* AsCCr$_{3}$(130) surface (Cmcm), As-terminated, with 3 Cr beneath: DFT (r2SCAN) work function Φ 4.50 eV
* AgIn$_{3}$Y$_{4}$ (P4/mmm): DFT (r2SCAN) E$_{form}$ -0.54 eV atom⁻¹
* Bi$_{4}$GeS$_{7}$ (Cm): r2SCAN+rVV10 and r2SCAN orientationally averaged clamped-ion permittivity 14.14
* Al$_{2}$CuMo (P4/mmm): PET-OMat-S (machine-learned potential) softest optical mode frequency at q = 0 (negative if unstable) 158.3 cm⁻¹
* LiTaRuPb (F-43m): DFT (PBEsol) (remark: without LO-TO splitting) highest optical phonon frequency at Γ 396 cm⁻¹
* BaMnO$_{8}$Se$_{2}$ (R-3): r2SCAN+U B/G 1.85, v$_{l}$ 4.36 km/s, transverse speed of sound 2.44 km/s, average acoustic velocity 2.72 km/s, Debye characteristic temperature 334 K, theoretical minimum κ$_{L}$ 0.88 W/(m K)
* MgNiO$_{9}$P$_{2}$V (Pnma): r2SCAN+U shifted to the HSE06 gap long-wavelength refractive index 1.78, high-frequency relative permittivity 3.18, refractive index n (λ = 589 nm) 1.82, zero-frequency electronic birefringence Δn(0) 0.081, birefringence at 589 nm 0.096, constringence 33
* B$_{5}$CoLaO$_{10}$ (P2$_{1}$/c): hybrid DFT (HSE06) calculated VBM–CBM gap 5.10 eV
* C$_{3}$GeSi$_{4}$ (Pmn2$_{1}$), substitutional As impurity at the C site (site 1 of 3), substitution level 1/12: hybrid DFT (HSE06) (remark: doubtful: it includes the strain energy of another functional's geometry) substitution energy E$_{sub}$ 2.57 eV
* NiO2 (P63mc): r2SCAN+D3(BJ) hole effective mass (harmonic mean over directions) 3.675 m_e
* FePtPd2 (P3m1), spins tetrahedral: DFT (PBEsol) N(E) within ~0.4 eV of E$_{F}$ 1.181 states/eV per atom, largest local magnetic moment (spin contribution) 2.823 Bohr magnetons, energy difference E − E(ferromagnetic start) 202.0 meV per Fe atom
* FeNiPt4 (Cmmm): DFT (r2SCAN) E$_{form}$ -0.26 eV atom⁻¹
* Ge$_{6}$Ir$_{7}$Y$_{4}$ (Im-3m): DFT (r2SCAN) orbital-resolved DOS at E$_{F}$ for Y 4d (eV⁻¹ per Y atom) 0.36, orbital-resolved DOS at E$_{F}$ for Ir 5d (eV⁻¹ per Ir atom) 0.35, orbital-resolved DOS at E$_{F}$ for Ge 4s (eV⁻¹ per Ge atom) 0.008, orbital-resolved DOS at E$_{F}$ for Ge 4p (eV⁻¹ per Ge atom) 0.13
* GaInS$_{3}$ (Cmc2$_{1}$), interstitial Ga: hybrid DFT (HSE06) (+3/+1) defect level above the top of the valence band 1.66 eV, (+3/+1) defect level below the bottom of the conduction band 1.11 eV
* AgCu$_{2}$Pd$_{4}$ (R-3m): DFT (r2SCAN) mean atomic volume 14.4 Å^3/atom
* Se$_{5}$Sr$_{3}$Zr (Fmmm): DFT (r2SCAN) crystal density 4.34 g/cc, formation energy with respect to competing phases 36 meV/atom, E$_{coh}$ per atom 4.71 eV atom⁻¹
* Ga$_{2}$Mg$_{6}$N (Fm-3m): DFT (r2SCAN) real part of the relative permittivity at 633 nm -1.0, imaginary dielectric function ε$_{2}$(633 nm) 13
* BiOCl (001)/TmOI (001): r2SCAN+rVV10 work of separation per unit area 0.318 J m-2, shortest nearest-neighbour distance across the interface 3.93 angstrom, dipole potential step across the interface 0.177 eV
* C$_{7}$H$_{7}$ClO$_{2}$S (P2$_{1}$/c): r2SCAN+rVV10 mean atomic volume 10.6 Å^3/atom
* CsPaB2O6 (Pmn21): DFT (r2SCAN) calculated smallest valence-to-conduction band separation at the same k-point 3.74 eV, calculated fundamental gap including spin–orbit effects 3.26 eV
* rhombohedral lanthanum aluminate (R-3c), Hf–vacancy defect pair ($\mathrm{Hf_{Al}}$–$\mathrm{V_{Al}}$): hybrid DFT (HSE06) (remark: the host may rearrange around Hf_Al–v_Al(+2); the host may rearrange around v_Al(+1); a level of Hf_Al–v_Al may be missing) E$_{bind}$ (isolated defects minus complex) for $\mathrm{Hf_{Al}}^{•}$ + $\mathrm{V_{Al}}^{•}$ → ($\mathrm{Hf_{Al}}$-$\mathrm{V_{Al}}$)$^{••}$ -0.02 eV
* cubic GeTe (110)/BaZnF$_{4}$ (010) interface: r2SCAN+rVV10 with HSE06 band edges VBO (film relative to the substrate) 4.70 eV, CBO (film relative to the substrate) -2.18 eV
* zinc silicate-I: B3LYP calculated VBM–CBM gap 4.97 eV [measured: band gap 5.4 eV (willemite)]
* AuInTe$_{4}$Zn$_{2}$ (I-42m), temperature: 300: DFT (PBEsol) lattice thermal conductivity along the most conductive direction at 300 K from the Boltzmann transport equation with PBEsol 1.91 W/(m K), κ$_{l}$,avg (300 K, isotopically pure, BTE, PBEsol) 1.81 W/(m K), PBEsol-BTE ratio of four-phonon to total scattering for heat-transporting modes at T = 300 K 23.1 %, PBEsol BTE phonon MFP at 50% thermal conductivity accumulation at 300 K 50.1 nm, κ$_{lat}$ (a axis, 300 K, PBEsol BTE) 1.91 W/(m K), κ$_{L}$ along b at 300 K (BTE, PBEsol) 1.91 W/(m K)
* O$_{9}$Ta$_{2}$Zn$_{4}$ (P-3c1), element: Zn: r2SCAN, harmonic one-dimensional root-mean-square displacement of zinc at 298 K from r2SCAN 0.088 angstrom
* CuORb (I4/mmm): r2SCAN shifted to the HSE06 gap absorption threshold for vertical transitions at α = 1 μm⁻¹ 3.09 eV, calculated offset of the absorption onset above the band gap 0.34 eV, absorption threshold for vertical transitions at α = 10 μm⁻¹ 3.87 eV, 589 nm absorption coefficient due to k-conserving transitions 0.00 per μm, theoretical maximum power conversion efficiency of a 0.5 μm thick solar cell from direct absorption 3.2 %
* AlSc$_{3}$ (P6$_{3}$/mmc): DFT (r2SCAN) modulus of elasticity in shear 45.0 GPa, modulus of elasticity in tension 111 GPa, Poisson's ratio 0.23, crystal density 3.08 g/cc, modulus of hydrostatic compression 68.9 GPa, universal anisotropy 0.06
* Cu$_{2}$Si (R-3m): DFT (r2SCAN) N(E) within ~0.2 eV of E$_{F}$ 0.249 states/eV per atom, orientationally averaged unscreened plasma frequency 7.217 eV, in-plane Drude plasma frequency 7.524 eV, ω$_{p}$ ∥ c 6.560 eV, product of resistivity and electron mean free path, averaged over directions 9.619 10⁻¹⁶ Ω m², basal-plane ρλ 8.971 10⁻¹⁶ Ω m²
* Cu$_{7}$MgS$_{5}$Se$_{3}$ (P3m1): SevenNet-0 (machine-learned potential) (remark: without LO-TO splitting) highest optical phonon frequency at Γ 333 cm⁻¹
* InAsS3, neutral S vacancy (next to 1 As and 2 In) in a sheet, 20-atom cell, from the pure elements: DFT (PBEsol) E$_{f}$ 1.66 eV
* rutile ruthenium dioxide, -1.5% equibiaxial strain in (110): hybrid DFT (HSE06) softest optical mode frequency at q = 0 (negative if unstable) 187.0 cm⁻¹
* Ba$_{2}$Cl$_{7}$Eu (P2$_{1}$/c): r2SCAN+rVV10 5p-projected electron count per Ba site in the occupied bands 6.0, barium 5p band centre (filled states only, valence band top at zero) -10.63 eV, 5d-projected electron count per Eu site in the occupied bands 1.7, 4f-projected electron count per Eu site in the occupied bands 6.3, europium 4f band centre (filled states only, valence band top at zero) -1.14 eV, 3p-projected electron count per Cl site in the occupied bands 5.6